DFT results

W3TeO12 (P1) by derived from HSE06, and from the study of self-trapping (r²SCAN, with the carrier's self-interaction removed) => theoretical band gap minus the self-trapped hole level depth 1.82 eV